With r²SCAN + SOC, we obtain for conduction electrons in erniggliite (SnTl₂As₂S₆) a Seebeck coefficient at 900 K and a carrier concentration of 1e+18 cm⁻³ of -530 uV/K, a Seebeck coefficient at 900 K and a carrier concentration of 1e+19 cm⁻³ of -338 uV/K, a Seebeck coefficient at 900 K and a carrier concentration of 1e+20 cm⁻³ of -167 uV/K and a Seebeck coefficient at 900 K and a carrier concentration of 1e+21 cm⁻³ of -61 uV/K.
Calculations on free holes in GaHg₂CuS₄ (space group I-4) with HSE06 + SOC yield a Seebeck coefficient at 900 K and a carrier concentration of 1e+18 cm⁻³ of 661 uV/K, a Seebeck coefficient at 900 K and a carrier concentration of 1e+19 cm⁻³ of 541 uV/K, a Seebeck coefficient at 900 K and a carrier concentration of 1e+20 cm⁻³ of 345 uV/K and a Seebeck coefficient at 900 K and a carrier concentration of 1e+21 cm⁻³ of 160 uV/K.
With HSE06 + SOC, we obtain for conduction electrons in α-P₃N₅ (space group C2/c) a Seebeck coefficient at 900 K and a carrier concentration of 1e+18 cm⁻³ of -723 uV/K, a Seebeck coefficient at 900 K and a carrier concentration of 1e+19 cm⁻³ of -525 uV/K and a Seebeck coefficient at 900 K and a carrier concentration of 1e+20 cm⁻³ of -327 uV/K.
With HSE06 + SOC, we obtain for conduction electrons in hexagonal delafossite CuYO₂ a Seebeck coefficient at 900 K and a carrier concentration of 1e+18 cm⁻³ of -718 uV/K, a Seebeck coefficient at 900 K and a carrier concentration of 1e+19 cm⁻³ of -520 uV/K, a Seebeck coefficient at 900 K and a carrier concentration of 1e+20 cm⁻³ of -324 uV/K and a Seebeck coefficient at 900 K and a carrier concentration of 1e+21 cm⁻³ of -148 uV/K.
Calculations on electrons in C8H8Cl2N4Zn (space group Ccce) with HSE06 + SOC yield a Seebeck coefficient at 900 K and a carrier concentration of 1e+18 cm⁻³ of -754 uV/K, a Seebeck coefficient at 900 K and a carrier concentration of 1e+19 cm⁻³ of -556 uV/K, a Seebeck coefficient at 900 K and a carrier concentration of 1e+20 cm⁻³ of -357 uV/K and a Seebeck coefficient at 900 K and a carrier concentration of 1e+21 cm⁻³ of -160 uV/K.
Calculations on free holes in ordered Ga₀.₁₂₅Al₀.₈₇₅N (space group Cm) with r²SCAN + SOC yield a Seebeck coefficient at 900 K and a carrier concentration of 1e+18 cm⁻³ of 762 uV/K, a Seebeck coefficient at 900 K and a carrier concentration of 1e+19 cm⁻³ of 564 uV/K, a Seebeck coefficient at 900 K and a carrier concentration of 1e+20 cm⁻³ of 369 uV/K and a Seebeck coefficient at 900 K and a carrier concentration of 1e+21 cm⁻³ of 200 uV/K.
With HSE06 + SOC, we obtain for conduction electrons in clinopyroxene-type VLiO₃ (remark: The electrons are so heavy that they may hop rather than move in bands, which the calculation assumes) a Seebeck coefficient at 900 K and a carrier concentration of 1e+18 cm⁻³ of -850 uV/K, a Seebeck coefficient at 900 K and a carrier concentration of 1e+19 cm⁻³ of -651 uV/K, a Seebeck coefficient at 900 K and a carrier concentration of 1e+20 cm⁻³ of -453 uV/K and a Seebeck coefficient at 900 K and a carrier concentration of 1e+21 cm⁻³ of -258 uV/K.
With r²SCAN + SOC, we obtain for free holes in HPC-Bi₂O₃ a Seebeck coefficient at 900 K and a carrier concentration of 1e+18 cm⁻³ of 751 uV/K, a Seebeck coefficient at 900 K and a carrier concentration of 1e+19 cm⁻³ of 553 uV/K, a Seebeck coefficient at 900 K and a carrier concentration of 1e+20 cm⁻³ of 354 uV/K and a Seebeck coefficient at 900 K and a carrier concentration of 1e+21 cm⁻³ of 155 uV/K.